compound	symmetry	system	method	remark	result
ordered Al0.75In0.25	I4/mmm	-	LDA	-	average volume per atom 18.0 A^3/atom
intermetallic Ca3Cd2In	P4/mmm	-	r²SCAN	-	computed band gap 0.00 eV
GdLa2O4Br	P4/mmm	-	r2SCAN+rVV10	the magnetic order is undecided	E(lowest non-FM order) − E(FM) 0.0 meV per magnetic atom
intermetallic MoFeAl4	F222	-	r²SCAN	-	formation enthalpy -0.20 eV per atom
CaIr5B4	Fmm2	-	PBE	-	average volume per atom 15.1 A^3/atom
lanthanum palladium germanide (LaPd2Ge2)	I4/mmm	-	PBEsol	-	density of states within about 0.2 eV of the Fermi energy 0.554 states/eV per atom; Voigt–Reuss–Hill shear modulus 43.20 GPa; polycrystalline Young's modulus (Hill) 115.6 GPa; C11 179.9 GPa; C12 67.88 GPa; C13 99.89 GPa
CsSrCl3	Pnma	-	HSE06	-	computed E_g (direct) 6.81 eV
intermetallic Li2PtSn	F-43m	wavelength: 633, thickness: 10	PBEsol, for the best-conducting or the mean polarisation	above a zero of ε1 at 2.70 eV that is too damped to count	lowest plasmon energy (best-conducting or mean polarization) 12.77 eV